Calculated properties

Calculations on V on Mg's site in MgB2C2 (space group Cmce) (site 8d at 0.15 0 0, in the growth that favours it most) with r2SCAN with HSE06 band edges yield an E$_{form}$ (E$_{F}$ at midgap) of 1.14 eV.